r²SCAN with HSE06 band edges run on GeSe₂O₆ [P2₁/c], Cl replacing O, site 4e at 0.29 0.71 0.59, in the growth that favours it most finished: energy of formation for net charge +1 with the electron chemical potential at the VBM = -0.33 eV, energy of formation for net charge 0 with the electron chemical potential at the VBM = 2.48 eV, energy of formation for net charge -1 with the electron chemical potential at the VBM = 6.53 eV
r²SCAN with HSE06 band edges run on monoclinic Y₂O₃ [C2/m], interstitial O, in the growth that favours it most (remark: further charges may be stable) finished: energy of formation for net charge +1 with the electron chemical potential at the VBM = 1.42 eV, energy of formation for net charge 0 with the electron chemical potential at the VBM = 1.73 eV, energy of formation for net charge -1 with the electron chemical potential at the VBM = 4.19 eV, energy of formation for net charge -2 with the electron chemical potential at the VBM = 6.54 eV
r²SCAN+rVV10 with HSE06 band edges run on BaSe2 [C2/c], Br on Se's site, in the growth that favours it most finished: energy of formation for net charge +1 with the electron chemical potential at the VBM = 0.12 eV, energy of formation for net charge -1 with the electron chemical potential at the VBM = 1.44 eV
r²SCAN+rVV10 with HSE06 band edges run on Mg4Te3S [Pmn21], Tb on Mg's site, site 4b at 0.23 0.68 0.0, in the growth that favours it most (remark: further charges may be stable) finished: energy of formation for net charge +1 with the electron chemical potential at the VBM = -1.12 eV, energy of formation for net charge 0 with the electron chemical potential at the VBM = 1.50 eV, energy of formation for net charge -1 with the electron chemical potential at the VBM = 5.17 eV, energy of formation for net charge -2 with the electron chemical potential at the VBM = 8.75 eV